Calculated properties

crystal	symmetry	case	theory	remark	result
intermetallic ScMg2Pd3	P4/mmm, tetragonal	-	r²SCAN	-	nearest neighbours (Mg–Pd) 2.75 Å; nearest neighbours (Sc–Pd) 2.80 Å
Ca3AlN3 (calcium aluminum nitride)	Cmce, orthorhombic	-	r²SCAN	-	mean Bader basin volume (Ca) 12.6 Å³; mean Bader basin volume (Al) 3.9 Å³; mean Bader basin volume (N) 19.3 Å³
PoSe2	P-3m1, trigonal	temperature: 300	Boltzmann equation in r²SCAN+rVV10	-	mean lattice thermal conductivity at 300 K by the Boltzmann equation in r2SCAN 4.71 W/(m K); lattice thermal conductivity in its worst direction at 300 K by the Boltzmann equation in r2SCAN 1.53 W/(m K); ratio of the best direction's lattice thermal conductivity to the worst's at 300 K by the Boltzmann equation in r2SCAN 4.13; mean width of the phonons, as a share of their frequency, at 300 K by the Boltzmann equation in r2SCAN 2.34 %; share of the lattice thermal conductivity that is tunnelling between modes at 300 K by the Boltzmann equation in r2SCAN 1.61 %
molybdenum dioxide	Pa-3, cubic	-	PBEsol+DMFT	-	largest lasting moment of a d shell in the paramagnet 1.525 μB; largest instantaneous moment of a d shell 2.104 μB; mass enhancement of the quasiparticles 4.040
LaAlTeSe	Pm	-0.75% uniaxial strain along [010]	GGA-PBEsol	doubtful: the gap is so narrow that the bands may be inverted	hole mass (harmonic mean over directions) 0.172 m_e
CuAuSe2 (copper gold selenide)	C2/m, monoclinic	-	r²SCAN+rVV10	-	states at Fermi level with spin-orbit coupling 0.22 per eV per atom
intermetallic In6GaBi4	P-6m2, hexagonal	-	r²SCAN+rVV10	-	states at Fermi level with spin-orbit coupling 0.39 per eV per atom
PbxSc1−xSe (x = 0.5)	Fm-3m, cubic	random solid solution	r²SCAN+rVV10	The cell didn't keep the structure that is given, since its atoms moved up to 2.3 Å from their sites and it was strained by 11%, so its values are those of a distorted form	mixing energy 27.9 meV/atom; interaction parameter 0.223 eV per shared site; density 6.39 g/cm³; volume above Vegard's law 12.5 %
GeSbTe3	R3m, rhombohedral	free-standing 2D crystal, 3 layers	rVV10	-	cleavage energy 0.52 J/m2
minrecordite (CaZnC2O6)	-	Ca-on-Zn antisite, in the growth that favours it most	r²SCAN with HSE06 band edges	further charges may be stable	formation energy with Fermi level in mid gap 0.42 eV
intermetallic Nb3Au2	I4/mmm, tetragonal	+1.5% uniaxial strain along [001]	WC	-	density of states within about 0.2 eV of the Fermi level 0.712 states/eV per atom
C24H18N10O10	P-1, triclinic	-	r²SCAN + SOC	-	valence spin splitting 0.00 meV; valence spin splitting coefficient α 0.00 eV Å; conduction spin splitting 0.00 meV; conduction spin splitting coefficient α 0.00 eV Å
C10H13Cl2NO4	P-1, triclinic	-	r²SCAN+rVV10	-	electrons per atom (filled shells, N 2p) 3.7; band centre from the valence band top (filled shells, N 2p) -7.80 eV; electrons per atom (filled shells, Cl 3p) 5.0; band centre from the valence band top (filled shells, Cl 3p) -3.59 eV
cubic InSb(111)A/trigonal TiS2(0001)	-	-	r²SCAN+rVV10 with HSE06 band edges	-	valence offset (film less substrate) 0.448 eV
intermetallic CaMgPt2Ga4	Amm2, orthorhombic	-	r²SCAN	-	interband ε2 (0.5 eV) 71; interband ε2 (0.75 eV) 41; interband ε2 (1 eV) 29; interband ε2 (1.25 eV) 29; interband ε2 (1.5 eV) 22; interband ε2 (2 eV) 17
Ba6CeO8 (barium cerium oxide)	Fm-3m, cubic	-	HSE	-	computed least direct gap 4.22 eV; computed band gap with spin-orbit coupling 4.06 eV
Pb4ZnTe5 (lead zinc telluride)	C2/m, monoclinic	-	GFN1-xTB (tight binding)	-	lowest optical phonon at the zone centre (negative if imaginary) 51.06 cm⁻¹
Sc2NiRh	P4/mmm	-	r²SCAN	-	interband ε2 (0.5 eV) 63; interband ε2 (0.75 eV) 55; interband ε2 (1 eV) 29; interband ε2 (1.25 eV) 16; interband ε2 (1.5 eV) 11; interband ε2 (2 eV) 7.5
La5BiAs4 (lanthanum bismuth arsenide)	I4/mmm, tetragonal	-	r²SCAN+rVV10	-	shear modulus 40.8 GPa; Young's modulus 102 GPa; Poisson ratio 0.25; density 6.48 g/cm³; hydrostatic bulk modulus 66.5 GPa; universal anisotropy index 0.95
YBiO4	P4/nbm	-	r²SCAN	-	density 7.64 g/cm³; cohesive energy 5.17 eV/atom
Na(CH4ON2)Cl·H2O	C2	-	r²SCAN+rVV10	-	formation energy -0.93 eV/atom
GdTi0.25Ga0.75O3	Pnma	random alloy	r²SCAN+U	-	volume 11.4 Å³/atom
Al5N4P	Imm2, orthorhombic	-	r²SCAN+SOC	-	formation energy -1.26 eV/atom
KCu2NbSe4	Ama2	Mg on Cu's site, site 4a at 0 0 0.26	r²SCAN+rVV10 with HSE06 band edges	-	zero phonon line (hole capture at charge 0) 1.41 eV; relaxation energy (hole capture at charge 0) 0.15 eV; emission peak if radiative (hole capture at charge 0) 1.26 eV; emission width at 300 K (hole capture at charge 0) 0.21 eV